Q: What does r²SCAN give for La5Co2Cu2 [Ima2, No. 46]?
A: The conventional cell volume is 902.2 Å³ and the number of atoms in the cell is 36.

Q: What does DFT-LDA give for AgZn [R-3m]?
A: The conventional cell volume (hexagonal axes, 6 atoms) is 87.89 Å³.

Q: What does r²SCAN give for La4OsI5 [C2/m, No. 12]?
A: The conventional cell volume (20 atoms) is 800.0 Å³ and the volume per atom is 40.00 Å³.

Task: estimate the PET-OMat-S (machine-learned potential) result for In2Ga2SeS3 [Fmm2, No. 42].
Answer: conventional cell volume 797.6 Å³ and number of formula units Z 4

Q: What does r²SCAN give for CoCu8 [P-3m1, No. 164]?
A: The conventional cell volume (9 atoms) is 102.5 Å³.

Q: What does PBEsol+D3(BJ) give for GaAl3P2Bi2 [R3m, No. 160]?
A: The conventional cell volume (hexagonal axes) is 595.6 Å³ and the number of atoms in the cell is 24.

Q: What does GGA-PBEsol give for BiSb3SeTe5 [Cm, No. 8]?
A: The conventional cell volume is 621.7 Å³, the number of atoms in the cell is 20 and the volume per atom is 31.08 Å³.

Task: estimate the GGA-PBEsol result for Pd2GeSi [P21].
Answer: conventional cell volume (8 atoms) 119.3 Å³

Task: estimate the PET-OMAD-S (machine-learned potential) result for In3GaAs3P [P4/mmm, No. 123].
Answer: conventional cell volume 169.0 Å³ and number of atoms in the cell 8

Task: estimate the EAM (force field) result for TiW4 [I4/m, No. 87].
Answer: conventional cell volume 161.7 Å³, number of formula units Z 2 and volume per atom 16.17 Å³

Q: What does GGA-PBE give for Si2GeN4 [P21/m]?
A: The conventional cell volume (14 atoms) is 158.1 Å³.

Q: What does revTPSS give for garnet-type Co3Al2Si3O12?
A: The conventional cell volume (Z = 8) is 1506 Å³.

Task: estimate the GGA-PBEsol result for LiLuTe2 [R-3m, No. 166].
Answer: conventional cell volume (hexagonal axes, 12 atoms) 318.5 Å³ and volume per atom 26.55 Å³

Task: estimate the DFT-LDA result for In2GaSe2S2 [P3m1].
Answer: conventional cell volume (Z = 1) 172.3 Å³

Task: estimate the CHGNet 0.3.0 (machine-learned potential) result for Ga4AlPAs4 [Cm].
Answer: conventional cell volume 460.4 Å³ and number of atoms in the cell 20

Task: estimate the BEEF-vdW result for AlGa3N3As [Cm].
Answer: conventional cell volume 229.2 Å³, number of formula units Z 2 and volume per atom 14.32 Å³

Task: estimate the r2SCAN+rVV10 result for Rb2SrHgCl6 [P2_1/c, No. 14].
Answer: conventional cell volume (Z = 2) 605.2 Å³

Task: estimate the GGA-PBE result for TiW2 [I4/mmm, No. 139].
Answer: conventional cell volume 96.80 Å³, number of formula units Z 2 and volume per atom 16.13 Å³

Q: What does r2SCAN+rVV10 give for Nb2V2Cr6CoNi [P2/m, No. 10]?
A: The conventional cell volume is 151.6 Å³ and the number of atoms in the cell is 12.

Q: What does rSCAN give for SnSi3 [P-4m2, No. 115]?
A: The conventional cell volume (4 atoms) is 93.48 Å³ and the volume per atom is 23.37 Å³.

Task: estimate the GGA-PBEsol result for Pr2Te4O11 [C2/c, No. 15].
Answer: conventional cell volume (68 atoms) 1036 Å³ and volume per atom 15.24 Å³

Q: What does MS-B86bl give for BaPd2Sb2 [I4/mmm, No. 139]?
A: The conventional cell volume is 248.5 Å³ and the number of formula units Z is 2.

Q: What does r2SCAN+rVV10 give for Eu3PI3 [R-3c, No. 167]?
A: The conventional cell volume (hexagonal axes, Z = 6) is 1449 Å³.

Q: What does GGA-PBEsol give for Ni5Pt3 [I-4m2, No. 119]?
A: The conventional cell volume (Z = 2) is 196.3 Å³.